Calculated properties

- Al4Ga3PdCa2 (P-4m2): HSE06 bulk elastic modulus 69 GPa